First-principles data

- trigonal NaIrIO6 [P312]: DFT-HSE06 computed band gap 1.60 eV